Computed values

r²SCAN+rVV10 run on K2PtCl6-type Rb2HfCl6 finished: unit cell volume = 1007 Å³, number of atoms in the cell = 36